First-principles data

[r²SCAN+rVV10] Ga₃O₆Rh [R3, rhombohedral]: density = 6.86 g/cm³, energy above competing phases = 31 meV/atom, cohesive energy = 4.98 eV/atom
[r²SCAN+rVV10] amorphous Hf₀.₇₃Nb₀.₁₇La₀.₁O₂.₀₃₅ (remark: a learned potential made the glass): density = 8.20 g/cm³
[r²SCAN+rVV10] amorphous Hf₀.₆₄Si₀.₃₆O₂ (remark: a learned potential made the glass): density = 6.79 g/cm³
[r2SCAN] AlLa₂Zn₇ [P-4m2, tetragonal]: density = 6.49 g/cm³, energy above competing phases = 4 meV/atom, cohesive energy = 2.57 eV/atom, states at Fermi level = 0.56 per eV per atom
[r2SCAN] Ru₂S₃Se [P2₁, monoclinic]: density = 6.69 g/cm³, energy above competing phases = 25 meV/atom, cohesive energy = 4.62 eV/atom
[r2SCAN] BiGaZrO5 [C2/c]: density = 6.82 g/cm³
[r2SCAN] BBa₃N₃ [Pmma, orthorhombic]: density = 5.23 g/cm³, cohesive energy = 4.82 eV/atom
[r2SCAN] Al₇Co₆Pr₇ [P4/mbm, tetragonal]: density = 6.20 g/cm³
[r²SCAN+rVV10] MgNa₂O₄Si [Pc, monoclinic]: density = 2.71 g/cm³, energy above competing phases = -2 meV/atom, cohesive energy = 5.23 eV/atom
[r²SCAN+rVV10] amorphous Al₀.₄₉Si₀.₂₈Hf₀.₂₃O₁.₇₅₅ (remark: a learned potential made the glass): density = 4.48 g/cm³
[PBEsol] GeSiO4 [Cmmm]: density = 5.286 g/cm³, mean distance to the nearest neighbour = 1.809 Å, lattice constant a = 6.062 Å, lattice constant b = 6.129 Å, lattice constant c = 2.785 Å, mean distance from the Ge site to its 6 nearest neighbours = 1.881 Å
[r2SCAN] Nb2InC [Cmcm]: density = 8.28 g/cm³, cohesive energy = 6.13 eV/atom, states at Fermi level = 0.531 per eV per atom [measured: Nb2InC (P63/mmc): density = 8.3 g/cm³ (theoretical density from lattice parameters)]
[HSEsol] Cs24Sn7Sb2Te23 [P1], no spin: density = 4.66 g/cm³
[r2SCAN] KBa3N [P63/mmc]: density = 2.99 g/cm³, energy above competing phases = 30 meV/atom, cohesive energy = 2.68 eV/atom, states at Fermi level = 0.69 per eV per atom
[rev-vdW-DF2] dihafnium sulfide [P6₃/mmc, hexagonal]: density = 11.39 g/cm³, energy above competing phases = 78 meV/atom, states at Fermi level = 0.80 per eV per atom [measured: density = 11 g/cm³ (x-ray)]
[r2SCAN] Ca₂O₁₆Zr₇ [P-1, triclinic]: density = 5.27 g/cm³, cohesive energy = 7.24 eV/atom
[r²SCAN+rVV10] Ti2Ni3Bi3 [P4/m]: density = 9.88 g/cm³, energy above competing phases = 123 meV/atom, cohesive energy = 4.21 eV/atom, states at Fermi level = 0.43 per eV per atom
[r²SCAN+rVV10] CrS₈Zr₃ [R-3m, rhombohedral]: density = 3.67 g/cm³, energy above competing phases = 114 meV/atom, cohesive energy = 5.33 eV/atom, states at Fermi level = 0.57 per eV per atom
[r²SCAN+rVV10] amorphous Ge₇S₃₀Sb₁₉Te₄₄ (remark: a learned potential made the glass): density = 4.880 g/cm³, Young's modulus = 20.212 GPa, mean coordination = 2.433, mean bond length = 2.614 Å, formation energy = -0.073 eV/atom
[r2SCAN] N₈Si₅Sr₂ [Cc, monoclinic]: density = 3.80 g/cm³, energy above competing phases = 10 meV/atom, cohesive energy = 5.73 eV/atom
[r2SCAN] NdTb [P-6m2, hexagonal]: density = 7.27 g/cm³, states at Fermi level = 1.19 per eV per atom
[r²SCAN+rVV10] amorphous Ge₁₉Se₂₇Te₅₄ (remark: a learned potential made the glass): density = 5.061 g/cm³, Young's modulus = 18.258 GPa, mean coordination = 2.430, mean bond length = 2.589 Å, formation energy = -0.014 eV/atom
[r²SCAN+rVV10] BeCu₂SnTe₄ [I-4, tetragonal]: density = 5.96 g/cm³, energy above competing phases = 15 meV/atom, cohesive energy = 3.43 eV/atom
[r2SCAN] Ca2Ni3O8 [C2/m]: density = 4.44 g/cm³, energy above competing phases = -2 meV/atom, cohesive energy = 4.84 eV/atom